MACE-MPA-0 (machine-learned potential) gives NbMn4Al (F-43m) a K0 of 199 GPa. r2SCAN+rVV10 gives Cu2PdSiTe4 (I-42m) a reflectance dip wavelength of 520 nm and a reflectivity at the bottom of the spectral dip of 21 %. r2SCAN+rVV10 shifted to the HSE06 gap gives CsLiTiSe3 (Cmcm) a RI at 589 nm (along a) of 2.93, a refractive index nb at 589 nm of 2.80 and a RI at 589 nm (along c) of 4.27. r2SCAN gives BaInSn4 (Immm) a L* value of 86, an a* value of 1, a CIELAB b* of 0.00 and a C* (CIELAB color) of 1. HSE06 gives CsSrSbBr6 (P312) a calculated direct band gap of 3.77 eV, a calculated band-gap energy (incl. SOC) of 3.49 eV and a calculated SOC-corrected minimum direct gap of 3.50 eV. LDA gives C incorporated on the N sublattice (C_N) in GaAl3N4 (I-42m) (1 out of 20) a total spin magnetic moment of the cell of 1 μB and a maximum site-projected spin moment of 0.180 μB. r2SCAN+rVV10 shifted to the HSE06 gap gives CsTlGa2Br8 (R-3) a n∞ of 1.85, an electronic dielectric constant of 3.43, an index of refraction n for 589 nm light of 1.90, a long-wavelength Δn of 0.010, a Δn at 589 nm of 0.012 and an Abbe coefficient of 26. r2SCAN gives a (10-1) slab of CuGeF6 (P-1) (F-terminated, with 2 F beneath) a site-projected magnetic moment of the outermost Cu atoms of 0.79 μB. r2SCAN+U shifted to the HSE06 gap gives ScVSbO6 (C2/c) a RI at 589 nm (15° from the c axis) of 2.07, a refractive index at 589 nm for light polarized at 16° to a of 2.27 and a refractive index nb at 589 nm of 2.30. r2SCAN predicts that Na2SrSn3O8 (R3m) has an energy above the convex hull of 80 meV atom⁻¹, a cohesive energy of 4.64 eV atom⁻¹, a crystal density of 5.09 g/cm³ and a formation energy per atom including spin-orbit coupling of -2.026 eV atom⁻¹. r2SCAN+rVV10 predicts that ThSe3 (P21/m) has a 1L electron affinity of 4.62 eV, a monolayer thickness excluding van der Waals radii of 6.48 Å, a basal spacing of the crystal of 9.54 Å and a shortest interlayer contact distance d_min of 3.91 Å. r2SCAN predicts that Y8BSe4S3 (R-3m) has an occupied S 3p band centre relative to EF of -5.48 eV.